Computed values

With DFT (r2SCAN), we obtain for Y₄Ni₂GaGe₄ (C2/m) a calculated band gap of 0.00 eV.

With DFT (r2SCAN), we obtain for AgPuRuO6 (C2/c) an energy of formation of -1.58 eV/atom.

With DFT (r2SCAN), we obtain for Mg₃IrCu₂ (P3̄m1) a states at the Fermi level per eV per atom of its element (Ir 5d) of 0.41 and a states at the Fermi level per eV per atom of its element (Cu 3d) of 0.061.

With r2SCAN+U+rVV10, we obtain for PdCrBr₆ (C2/m) an energy of formation of -0.57 eV/atom.

With DFT (r2SCAN), we obtain for LaSeF (P63/mmc) a shear modulus of 45 GPa and a Young's modulus of 115 GPa.

With r2SCAN shifted to the HSE06 gap, we obtain for La₃O₄Br (Cmcm) a refractive index at long wavelengths of 1.93, an electronic permittivity of 3.74, a refractive index at 589 nm of 1.97, a birefringence at long wavelengths of 0.004, a birefringence at 589 nm of 0.005 and a Abbe number of 37.

Calculations on YAsS₃ (Ama2) with r2SCAN and r2SCAN+rVV10 yield a static permittivity of 10.0.

With r2SCAN+rVV10, we obtain for glassy Si₀.₁₁C₀.₈₉ (3.115 g/cm3) (remark: a learned potential made the glass) a harmonic heat capacity (100 K) of 0.0857 J/(g K), a harmonic heat capacity (150 K) of 0.213 J/(g K), a harmonic heat capacity (200 K) of 0.366 J/(g K), a harmonic heat capacity (250 K) of 0.527 J/(g K), a harmonic heat capacity (300 K) of 0.682 J/(g K) and a harmonic heat capacity (400 K) of 0.950 J/(g K).

With r2SCAN+rVV10, we obtain for glassy ZnO-doped Ga₂O₃ (11.3 mol% ZnO) (remark: a learned potential made the glass) a density of 5.328 g/cm³, a Young's modulus of 121.807 GPa, a mean coordination of the cations of 4.638, a mean bond length of 1.904 Å and a formation energy of -1.987 eV/atom.

Calculations on 1L-MoS₂/1L-PtS₂ with r2SCAN+rVV10 yield a binding energy of 16.1 meV/Å², a spacing of 3.39 Å and an interface dipole of -0.0125 eV.

With r2SCAN+rVV10, we obtain for La7AsP5 (Cmcm) a nearest neighbours (La–P) of 2.85 Å and a nearest neighbours (La–As) of 3.06 Å.

Calculations on Cs₃Pu₂ZrTe₆ (C2/m) with r2SCAN+rVV10 yield a largest spin moment within a sphere of 5.12 μB.

With DFT (r2SCAN), we obtain for AlB₂N₃ (P3m1) a volume of 7.4 Å³/atom.

With r2SCAN+rVV10 shifted to the HSE06 gap, we obtain for C₉H₁₀Br₂O (P1̄) a refractive index at 589 nm (at 37° from a) of 1.70, a refractive index at 589 nm (at 39° from c) of 1.84 and a refractive index at 589 nm (at 25° from b) of 1.99.

With DFT (r2SCAN), we obtain for SrZrPd6 (P4/mmm) a permittivity at 633 nm (ε1) of 18 and a permittivity at 633 nm (ε2) of 27.

Calculations on BaLaCuO₄ (I4mm) with DFT (r2SCAN) yield a distance to the next valence band of its spin of 0.21 eV.

With SevenNet-0+D3(BJ) (machine-learned potential), we obtain for BaTaNO₂ (P4mm) a lowest optical phonon at the zone centre (negative if imaginary) of 116.3 cm⁻¹.

Calculations on TiTaSnSe6 (P3m1) (on the lattice of HfTaSnSe6) with r2SCAN+D3(BJ) yield a lowest optical phonon at the zone centre (negative if imaginary) of 16.93 cm⁻¹.

Calculations on Zr3NiSb7 (Pnma) with DFT (r2SCAN) yield an absorption of a small sphere in water (400 to 700 nm) of 9.9 μm²/μm³ and an absorption of a small sphere in water (700 to 1350 nm) of 3.5 μm²/μm³.

With DFT (r2SCAN), we obtain for MnTiVSe4 (Cm) a hole mass (along b) of 1.6 m_e, a hole mass (at 6° from c) of 4.2 m_e and a hole mass (at 6° from the normal to the bc plane) of 5.9 m_e.

With r2SCAN+rVV10, we obtain for cubic Ag (110) on orthorhombic NaAlF₄ (010) a shortest distance across of 2.70 Å and an interface dipole of 0.934 eV.

Calculations on NbV₄Fe₅ (P4/mmm) with DFT (r2SCAN) yield a site moments (Nb) of -0.19 μB.

Calculations on Ca₂InBi₅ (I4/mmm) with r2SCAN+rVV10 yield a volume of 29.5 Å³/atom.

Calculations on Sc₂InAlN₄ (P4mm) with DFT (PBEsol) yield an energy of formation of -1.25 eV/atom.